First-principles data

We ran r²SCAN+rVV10 on La8As3Te4Se (R-3m, no. 166) and found that its Se 4p partial density of states at the Fermi level per eV per Se atom is 0.037.